We ran PET-MAD, harmonic, at constant volume, on a structure that the potential relaxed and DFT didn't on SnNbF6 in P4_2/nmc and found that its harmonic heat capacity at 298 K by a learned potential is 170.4 J/(mol K).
When CaRhGa4 in Cmcm is calculated with r²SCAN, the energy above hull is 73 meV/atom, the cohesive energy is 3.69 eV/atom, the states at Fermi level is 0.37 per eV per atom, the unenhanced Sommerfeld coefficient is 5.22 mJ/(mol K²) and the density is 6.46 g/cm³.